Calculated properties

[DFT (LDA)] tetragonal SiPd2 [I4/mmm, No. 139]: near-Fermi-level density of states (DOS, window half-width ≈ 0.2 eV) = 0.361 states/eV per atom
[HISS+SOC] monoclinic HfTiTe4 [P2/m, No. 10], at 1.5 GPa: near-Fermi-level density of states (DOS, window half-width ≈ 0.2 eV) = 0.167 states/eV per atom
[r²SCAN+rVV10] cubic Zr3Ge [Pm-3m, No. 221]: near-Fermi-level density of states (DOS, window half-width ≈ 0.2 eV) = 0.958 states/eV per atom, mean Fermi speed = 3.813 10⁵ m/s
[DFT (PBEsol)] Sc4Cu3Pd [Cmmm]: near-Fermi-level density of states (DOS, window half-width ≈ 0.2 eV) = 0.707 states/eV per atom
[HISS] orthorhombic MgPdF4 (010) [Cmmm, No. 65], 10.0 Å film: near-Fermi-level density of states (DOS, window half-width ≈ 0.2 eV) = 0.273 states/eV per atom
[optB86b-vdW] tetragonal Mg3Ti4Al [P4/mmm, No. 123], on the lattice of Mg3Sc4Al: near-Fermi-level density of states (DOS, window half-width ≈ 0.2 eV) = 1.095 states/eV per atom, DOS spin polarization near EF = 21.21 %, max. atomic spin moment ms = 0.763 μ_B
[DFT (r2SCAN)] hexagonal Mn2ZnC (10-10) [P63/mmc, No. 194], 9.7 Å film: near-Fermi-level density of states (DOS, window half-width ≈ 0.2 eV) = 0.417 states/eV per atom, DOS spin polarization near EF = -30.46 %, max. atomic spin moment ms = 3.412 μ_B
[DFT (r2SCAN)] tetragonal RuCo2NiAl4 [P4/mmm, No. 123], -2.4% biaxial strain in the (100) plane: near-Fermi-level density of states (DOS, window half-width ≈ 0.2 eV) = 0.327 states/eV per atom, DOS spin polarization near EF = 18.33 %, max. atomic spin moment ms = 0.573 μ_B
[DFT (r2SCAN)] hexagonal Zr2BTe (11-20) [P63/mmc, No. 194], 7.2 Å film: near-Fermi-level density of states (DOS, window half-width ≈ 0.2 eV) = 0.516 states/eV per atom
[hybrid DFT (HSE06)] orthorhombic Ca2RhCuGa [Imm2, No. 44], at 1 GPa: near-Fermi-level density of states (DOS, window half-width ≈ 0.2 eV) = 0.367 states/eV per atom
[hybrid DFT (HSE06)] hexagonal Zr3Ti3Ge2P [P-62m, No. 189]: near-Fermi-level density of states (DOS, window half-width ≈ 0.2 eV) = 0.203 states/eV per atom
[HSEsol] cubic Co2Si [Fm-3m, No. 225]: near-Fermi-level density of states (DOS, window half-width ≈ 0.2 eV) = 0.461 states/eV per atom, DOS spin polarization near EF = -63.21 %, max. atomic spin moment ms = 0.727 μ_B
[WC] trigonal Ta2Nb [P-3m1, No. 164]: near-Fermi-level density of states (DOS, window half-width ≈ 0.2 eV) = 1.296 states/eV per atom, mean Fermi speed = 3.808 10⁵ m/s
[MS2] CaAuZn2Ge [I4mm]: near-Fermi-level density of states (DOS, window half-width ≈ 0.2 eV) = 0.331 states/eV per atom
[OFR2] tetragonal YMn2Ga2C [P4/mmm, No. 123], -1% uniaxial strain along [100]: near-Fermi-level density of states (DOS, window half-width ≈ 0.2 eV) = 0.563 states/eV per atom, DOS spin polarization near EF = 23.08 %, max. atomic spin moment ms = 2.701 μ_B
[DFT (PBEsol)] ScNiGa2 [Cmcm]: near-Fermi-level density of states (DOS, window half-width ≈ 0.2 eV) = 0.392 states/eV per atom